Calculated properties

Task: estimate the r²SCAN+rVV10 result for WMo3Te2Se6 (space group P-6m2).
Answer: W 5d electron count per atom (filled states) 5.3, centroid of the occupied W 5d PDOS (E_VBM = 0) -2.41 eV, Mo 4d electron count per atom (filled states) 5.2, centroid of the occupied Mo 4d PDOS (E_VBM = 0) -3.28 eV, Te 5s electron count per atom (filled states) 1.8 and centroid of the occupied Te 5s PDOS (E_VBM = 0) -11.36 eV

Task: estimate the r²SCAN result for Ag3Au12Al (space group P4/mmm).
Answer: Ag 4d electron count per atom (filled states) 9.9, band center ε_4d − E_F of occupied Ag states -4.56 eV, Au 5d electron count per atom (filled states) 9.7, band center ε_5d − E_F of occupied Au states -4.53 eV, Al 3p electron count per atom (filled states) 2.5 and band center ε_3p − E_F of occupied Al states -4.66 eV

Task: estimate the r²SCAN result for MgAg3Al2 (space group P4/mmm).
Answer: Ag 4d electron count per atom (filled states) 9.8, band center ε_4d − E_F of occupied Ag states -6.14 eV, Al 3p electron count per atom (filled states) 2.6 and band center ε_3p − E_F of occupied Al states -4.22 eV

Q: What does r²SCAN give for Zr2Ir3Ga (space group P63/mmc)?
A: The Zr 4d electron count per atom (filled states) is 2.9, the band center ε_4d − E_F of occupied Zr states is -2.84 eV, the Ir 5d electron count per atom (filled states) is 8.0, the band center ε_5d − E_F of occupied Ir states is -3.31 eV, the Ga 4s electron count per atom (filled states) is 1.1 and the band center ε_4s − E_F of occupied Ga states is -7.91 eV.

Task: estimate the r²SCAN+rVV10 result for Ag2ZnSnTe3S (space group Cm).
Answer: Ag 4d electron count per atom (filled states) 9.9, band center ε_4d − E_F of occupied Ag states -4.08 eV, Zn 3d electron count per atom (filled states) 10, band center ε_3d − E_F of occupied Zn states -7.45 eV, Sn 5s electron count per atom (filled states) 1.4 and band center ε_5s − E_F of occupied Sn states -8.58 eV

Q: What does r²SCAN give for LaIrBN (space group P4/nmm)?
A: The La 5d electron count per atom (filled states) is 1.6, the band center ε_5d − E_F of occupied La states is -3.39 eV, the La 4f electron count per atom (filled states) is 0.2, the band center ε_4f − E_F of occupied La states is -2.64 eV, the Ir 5d electron count per atom (filled states) is 7.9 and the band center ε_5d − E_F of occupied Ir states is -3.20 eV.

Q: What does r²SCAN+rVV10 give for C26H26F6N8O6Si (space group P-1)?
A: The Si 3p electron count per atom (filled states) is 0.6, the centroid of the occupied Si 3p PDOS (E_VBM = 0) is -6.91 eV, the C 2p electron count per atom (filled states) is 2.6, the centroid of the occupied C 2p PDOS (E_VBM = 0) is -5.35 eV, the O 2p electron count per atom (filled states) is 4.5 and the centroid of the occupied O 2p PDOS (E_VBM = 0) is -3.36 eV.

Q: What does r²SCAN give for BaAlSn (space group P63/mmc)?
A: The Sn 5p electron count per atom (filled states) is 3.4 and the band center ε_5p − E_F of occupied Sn states is -2.46 eV.

Q: What does r²SCAN give for Y2Zn2Sn (space group P4/mbm)?
A: The Y 4d electron count per atom (filled states) is 2.3, the band center ε_4d − E_F of occupied Y states is -1.76 eV, the Zn 3d electron count per atom (filled states) is 9.9, the band center ε_3d − E_F of occupied Zn states is -7.44 eV, the Sn 5s electron count per atom (filled states) is 1.5 and the band center ε_5s − E_F of occupied Sn states is -7.80 eV.

Q: What does r²SCAN+rVV10 give for C11H16O6 (space group P21)?
A: The C 2p electron count per atom (filled states) is 2.7, the centroid of the occupied C 2p PDOS (E_VBM = 0) is -4.78 eV, the H 1s electron count per atom (filled states) is 0.6, the centroid of the occupied H 1s PDOS (E_VBM = 0) is -5.03 eV, the O 2p electron count per atom (filled states) is 4.6 and the centroid of the occupied O 2p PDOS (E_VBM = 0) is -3.72 eV.

Task: estimate the r²SCAN+U result for Sc3TiO6 (space group P-1).
Answer: Sc 3d electron count per atom (filled states) 1.2, centroid of the occupied Sc 3d PDOS (E_VBM = 0) -5.51 eV, Ti 3d electron count per atom (filled states) 2.1, centroid of the occupied Ti 3d PDOS (E_VBM = 0) -3.72 eV, O 2p electron count per atom (filled states) 5.0 and centroid of the occupied O 2p PDOS (E_VBM = 0) -5.09 eV

Task: estimate the r²SCAN result for WCrMnAl (space group F-43m).
Answer: W 5d electron count per atom (filled states) 4.9, band center ε_5d − E_F of occupied W states -3.27 eV, Cr 3d electron count per atom (filled states) 5.3, band center ε_3d − E_F of occupied Cr states -2.33 eV, Mn 3d electron count per atom (filled states) 5.9 and band center ε_3d − E_F of occupied Mn states -2.33 eV